Calculated properties

r²SCAN gives a disordered solid solution of Cr0.25Ni0.75Si in P213 a mixing enthalpy of -32.5 meV atom⁻¹, an interaction parameter of mixing Ω_mix of -0.346 eV per shared site, a net magnetic spin moment μ_spin of 0.02 μB/atom, a mass density of 6.26 g/cc and a (V − V_Vegard)/V_Vegard of -1.1 %. r²SCAN predicts that a random alloy of V0.25La0.75Pd3 in Pm-3m has a mixing enthalpy of 28.3 meV atom⁻¹, an interaction parameter of mixing Ω_mix of 0.604 eV per shared site, a mass density of 10.3 g/cc and a (V − V_Vegard)/V_Vegard of 0.5 %.